First-principles data

Formula; Space group; Case; Method; Remark; Result
BaLa2ZnSe5; P21/c; -; HSE; -; computed lowest direct bandgap 2.82 eV
HfRuPtZn; F-43m; -; r²SCAN; -; energy below which phonons contribute half of the electrical resistivity at 77 K 12 meV
Ba3ZnPtO6; R-3c; -; r²SCAN; -; "bulk modulus divided by modulus of rigidity 2.78; longitudinal sound velocity 4.67 km/s; transverse wave speed c_T 2.30 km/s; Debye sound velocity v_D 2.59 km/s; Debye temperature 309 K; lower limit of lattice thermal conductivity 0.83 W m⁻¹ K⁻¹"
tetragonal V4Mo4Cr; I4/mmm, #139; -; r²SCAN; -; "optical dielectric constant (real part, 633 nm) -0.38; ε″(633 nm) 30"
orthorhombic CaPtAl; Pnma, #62; scandium dissolved at low concentration; r²SCAN; "it replaces Ca; with a chemical potential of -0.67 eV for the replaced atom"; impurity solution energy relative to its pure element -0.98 eV
body-centered cubic tantalum; -; Ba_Ta center, substitution level 1/32; GGA-PBEsol; -; "unit-cell parameter a 3.300 Å; ⟨d_NN⟩ (dopant site, 8-fold coordination) 2.946 Å; change in average atomic volume 1.710 %"
trigonal WMoSe2S2; P3m1, #156; T = 600 K; r2SCAN+rVV10; -; "median group velocity v_g of the heat carriers in the direction of maximum thermal conductivity 2.5 km/s; median relaxation time of heat-carrying phonons along the highest-κ direction 21 ps"
non-crystalline Si40N40O20 (at.%); -; P_O center; HSE; "this method missed its lab check in oxides; a learned potential made the glass; often inside a band"; σ[ε_vert(0→+1) − E_VBM] over sites 0.37 eV